First-principles data

| Crystal | Space group | Functional | Result |
|---|---|---|---|
| LiBe2O2F | Cmc21 | HSE06 | volume of the unit cell 188.9 Å³; number of formula units Z 4 |
| C4P2F12 | P21/c | r²SCAN+rVV10 | volume of the unit cell (Z = 2) 466.2 Å³ |
| MgLaRhGe2 | I-4m2 | PBEsol | volume of the unit cell 192.9 Å³; number of formula units Z 2; volume per atom 19.29 Å³ |
| SnSi$_3$Ge$_4$ | P3m1 | MS-PBEl | volume of the unit cell 185.9 Å³; number of formula units Z 1 |
| Ba3In2O5Se | P4/mmm | SevenNet-0 (machine-learned potential) | volume of the unit cell (Z = 1) 218.4 Å³; volume per atom 19.85 Å³ |
| TaNbTe$_5$ | Pm | PET-OMat-S (machine-learned potential) | volume of the unit cell 253.7 Å³; number of formula units Z 1; volume per atom 36.24 Å³ |
| Pd$_5$AlGe | P4/mmm | r2SCAN | volume of the unit cell 107.0 Å³; number of atoms in the cell 7 |
| TlTaS2 | P63/mmc | r²SCAN+rVV10 | volume of the unit cell (8 atoms) 165.3 Å³; volume per atom 20.66 Å³ |
| thortveitite (Sc2Si2O7) | C2/m | rigid-ion Morse (force field) | volume of the unit cell 256.4 Å³; number of atoms in the cell 22 |
| ZrSnSSe$_3$ | Cm | LDA | volume of the unit cell 285.8 Å³; number of atoms in the cell 12; volume per atom 23.82 Å³ |
| HfSiO$_4$ | P2 | PBEsol | volume of the unit cell 333.9 Å³; number of formula units Z 3 |
| Hf2Pd3Zn | P4mm | r2SCAN | volume of the unit cell (6 atoms) 100.6 Å³ |
| Ca$_2$Pd$_2$O$_5$ | R$\bar{3}$m | r2SCAN | volume of the unit cell (hexagonal axes, 27 atoms) 368.8 Å³ |
| La$_2$PtAg | P4/mmm | r2SCAN | volume of the unit cell 104.2 Å³; number of atoms in the cell 4 |
| CrB$_4$ | Immm | r2SCAN | volume of the unit cell 73.60 Å³; number of atoms in the cell 10 |
| WTiCGe | R3m | r2SCAN | volume of the unit cell (hexagonal axes, 12 atoms) 161.5 Å³ |
| RbSc$_{21}$Se$_{30}$ | C2/m | r2SCAN | volume of the unit cell 2708 Å³; number of formula units Z 2; volume per atom 26.04 Å³ |
| BaRu$_2$Ge$_2$ | P6$_2$22 | r2SCAN | volume of the unit cell 324.1 Å³; number of formula units Z 3 |
| Hg2MoO4 | Cmcm | r2SCAN | volume of the unit cell 542.9 Å³; number of formula units Z 4; volume per atom 19.39 Å³ |
| Ca$_5$V$_3$O$_{13}$ | P$\bar{6}$ | r²SCAN+U | volume of the unit cell (Z = 2) 590.1 Å³ |
| Sn$_3$SeS$_3$ | P2$_1$/m | r²SCAN+rVV10 | volume of the unit cell 365.1 Å³; number of atoms in the cell 14 |
| ZrSnS4 | P2/m | PET-OMat-S+D3(BJ) (machine-learned potential) | volume of the unit cell 133.9 Å³; number of formula units Z 1; volume per atom 22.31 Å³ |
| Na$_4$CuI$_5$ | R$\bar{3}$m | HSE06 | volume of the unit cell (hexagonal axes) 951.2 Å³; number of atoms in the cell 30 |
| A15 V$_3$Ir | Pm$\bar{3}$n | LDA | volume of the unit cell 103.3 Å³; number of atoms in the cell 8; volume per atom 12.91 Å³ |